Simulation summary

According to DFT-r2SCAN, Na4NpO4(OH)3·2H2O (P-1) has a high-frequency dielectric constant of 2.55, an ionic permittivity of 3.04, an index of refraction of 1.60, an optical anisotropy Δn of 0.050, a sub-gap reflectivity R of 0.053 and an electronic contribution to the polarizability of 18.7 Å³ per formula unit.
At the SevenNet-l3i5+D3(BJ) (machine-learned potential) level, AcCuF₆ (R3̄m, #166) (remark: not the ground state) shows a C11 of 162.3 GPa, a C12 of 79.32 GPa, a C13 of 77.55 GPa, a C33 of 212.8 GPa and a C44 of 31.62 GPa.
According to DFT-r2SCAN, AgCu2GeS4 (I-42m) has an average Bader charge of Ag of 0.46 e, an average Bader charge of Cu of 0.61 e, an average Bader charge of Ge of 1.36 e and an average Bader charge of S of -0.76 e.
At the DFT-PBEsol level, In₅GaN₅As (Cm, #8) (-1% biaxial strain in the (001) plane) shows an average DOS within approximately ±0.4 eV of the Fermi level of 0.078 states/eV per atom, a strain energy of 2.060 meV per atom and an average in-plane stress (tensile positive) of -1.929 GPa.
According to r2SCAN with HSE06 band edges, O vacancy in ceria (CeO2) (Fm-3m) (remark: further charges may be stable) has a transition level ε(+1/+2) measured from the VBM of 2.98 eV and a transition level ε(+1/+2) measured down from the CBM of 0.53 eV.
At the PBEsol+SOC level, NpFe2Si2 (I4/mmm) shows an average DOS within approximately ±0.2 eV of the Fermi level of 1.622 states/eV per atom, a maximum local spin moment of 2.550 Bohr magnetons and a highest atom-resolved orbital moment mL in absolute value of 2.929 Bohr magnetons.
According to DFT-HSE06, MoAs₂ (C2/m, #12) (+1.6% biaxial strain in the (001) plane, other dimensions held) has an average DOS within approximately ±0.2 eV of the Fermi level of 0.206 states/eV per atom, a strain energy of 9.817 meV per atom and an average in-plane stress (tensile positive) of 5.721 GPa.
At the DFT-r2SCAN level, CaNiAuSi2 (I-4m2) shows a dip position in the reflection spectrum of 570 nm and a reflectance R(λ_dip) of 38 %.
According to r2SCAN with HSE06 band edges, substitutional P on the Si site in BaSi₂O₅ (Pnma, #62) (in the growth that favours it most) has a defect formation energy at the valence band maximum (q = +1) of -2.70 eV and a defect formation energy at the valence band maximum (q = -1) of 7.56 eV.
At the PBEsol+U level, YCuF₆ (R3̄, #148) (remark: doubtful) shows a me* of 2.11 m₀.
At the DFT-r2SCAN level, a random solid solution of (VₓNb₁₋ₓ)₂O₅ (x = 0.625) (C2/c, #15) shows a mixing energy of 12.8 meV per atom, an interaction parameter Ω of 0.191 eV per shared site, a ρ of 4.63 g/cm3 and a relative excess volume V^E/V_Vegard of 0.5 %.
According to r2SCAN+rVV10, K2SrCeSe4 (P2/m) (at 300 K) has a third-order anharmonic force in classically sampled thermal configurations as a percent of the harmonic force of 21, a four-phonon scattering as a percentage of all scattering of heat-carrying phonons of 14 and a tunnelling contribution as a percentage of thermal conductivity of 5.
According to DFT-r2SCAN, the (011) surface of HfPtCu (Cmcm, #63) has a workfunction of 3.82 eV.
According to DFT-r2SCAN, the (011̄2) surface of Ra₃Mo₂O₉ (R3̄c, #167) (against: GaAs) has an E_vac − E_VBM (semilocal DFT) of 5.93 eV and a surface χ (semilocal DFT) of 2.69 eV.
At the r2SCAN+rVV10 level, the (001) surface of La4GeSb2Se (P2/m) (ending in half a plane of GeSe over 2 La) shows a direction-averaged surface stress (tensile positive) of -0.5 N/m.
At the r2SCAN and HSE06 level, wurtz-kesterite Ag₂FeSiS₄ shows a maximum longitudinal piezoelectric coefficient e33* of 0.35 C m⁻², a highest longitudinal piezoelectric charge constant d of 6.8 pC/N, a maximum shear piezoelectric charge constant of 10.9 pC/N, a magnitude of dh of 1.2 pC/N, a largest longitudinal piezoelectric voltage constant of 88.2 mV m/N and a square of the maximum thickness-mode electromechanical coupling factor of 1.5 %.
According to r2SCAN+rVV10, Cs₂CuAmBr₆ (Fm3̄m, #225) has a density of states at the Fermi energy of 0.40 per eV per atom.
At the DFT-r2SCAN level, Hf₂TiCo₂Si₃ (Cmcm, #63) shows a Ti spin moment magnitude (with SOC) of 0.24 Bohr magnetons and a Co spin moment magnitude (with SOC) of 0.69 Bohr magnetons.
According to DFT-r2SCAN, stannite-type Cu₂FeSnSe₄ has a vibrational Helmholtz energy A_vib at 50 K of 26 meV per atom, a vibrational Helmholtz energy A_vib at 100 K of 21 meV per atom, a vibrational Helmholtz energy A_vib at 200 K of -3 meV per atom, a vibrational Helmholtz energy A_vib at 298 K of -37 meV per atom, a vibrational Helmholtz energy A_vib at 600 K of -185 meV per atom and a vibrational Helmholtz energy A_vib at 1000 K of -442 meV per atom.
According to r2SCAN+rVV10, C₈H₈HoNO₉ (P1̄, #2) has an average volume per atom of 9.6 Å³ per atom.
According to DFT-r2SCAN, Zr₆MnAs₂ (P6̄2m, #189) has a G of 61.8 GPa, a Young's modulus (Y) of 157 GPa, a Poisson ratio of 0.27, a ρ of 6.98 g/cm3, an incompressibility K of 113 GPa and a universal anisotropy index A^U of 0.42.
At the PET-MAD-S 1.6 (machine-learned potential) level, MgCd₃S₃Se (P3m1, #156) (at 3 GPa) shows a minimum optical phonon frequency ω_min at the Γ point (imaginary modes negative) of 28.36 1/cm.
According to DFT-r2SCAN, BeCdGe₂P₄ (I4̄, #82) (at 600 K) has a frequency ω at which the normalized cumulative κL of 100 nm grains reaches 50% of 65 1/cm and a frequency ω at which the normalized cumulative κL of 100 nm grains reaches 90% of 151 1/cm.
According to r2SCAN+rVV10, C₂₀H₂₀Cl₂MnN₄O₂ (P1̄, #2) has a logarithmic volume derivative of the magnetic moment of -0.01 and an incompressibility K of 14.0 GPa.